{"compound": "SnCdCu2SeTe3", "space_group": "P1", "method": "PBEsol", "volume of the unit cell (16 atoms) [Å³]": 447.3}
{"compound": "ordered LaIn0.5Ga0.5", "space_group": "P4/mmm", "method": "r2SCAN", "conventional cell volume [Å³]": 115.4, "number of atoms in the cell": 4}
{"compound": "BiSnInAu3", "space_group": "R3", "method": "r2SCAN", "unit-cell volume (hexagonal axes, 18 atoms) [Å³]": 420.4}
{"compound": "AlCr2", "space_group": "I4/mmm", "method": "r2SCAN", "unit cell volume [Å³]": 80.10, "number of atoms in the cell": 6}
{"compound": "Ge5Si4C3", "space_group": "Cm", "method": "MACE-MPA-0 (machine-learned potential)", "volume of the unit cell (Z = 2) [Å³]": 381.6, "volume per atom [Å³]": 15.90}
{"compound": "GaAgO2", "space_group": "P3m1", "method": "LDA", "unit-cell volume (Z = 1) [Å³]": 50.75}
{"compound": "rock-salt GaN", "space_group": "Fm-3m", "method": "HISS", "unit cell volume [Å³]": 72.98, "number of formula units Z": 4, "volume per atom [Å³]": 9.123}
{"compound": "gray tin (Sn)", "method": "r2SCAN", "unit cell volume [Å³]": 283.2, "number of atoms in the cell": 8}
{"compound": "HfZrC2", "space_group": "P4/mmm", "method": "PET-OMAD-S (machine-learned potential)", "unit cell volume (4 atoms) [Å³]": 49.95}
{"compound": "HgCsNO3Cl2", "space_group": "P63/mmc", "method": "r2SCAN", "unit cell volume (16 atoms) [Å³]": 348.4}
{"compound": "HfMoC", "space_group": "P31m", "method": "PBEsol", "unit cell volume [Å³]": 123.5, "number of formula units Z": 3, "volume per atom [Å³]": 13.73}
{"compound": "NaLi3CrO5", "space_group": "P-1", "method": "r2SCAN", "volume of the unit cell (20 atoms) [Å³]": 187.8}
{"compound": "ordered Hg0.5Zn0.5Te", "space_group": "R3m", "method": "MS-B86bl", "unit cell volume (hexagonal axes) [Å³]": 770.1, "number of atoms in the cell": 24, "volume per atom [Å³]": 32.09}
{"compound": "C7H5AgN4", "space_group": "P21/c", "method": "r²SCAN+rVV10", "unit-cell volume [Å³]": 689.5, "number of atoms in the cell": 68}
{"compound": "BiCu6Pd12", "space_group": "R-3", "method": "r2SCAN", "cell volume V (hexagonal axes) [Å³]": 821.9, "number of formula units Z": 3}
{"compound": "PtNbTe4", "space_group": "P2/m", "method": "PBE+D3(BJ)", "unit cell volume [Å³]": 154.1, "number of atoms in the cell": 6}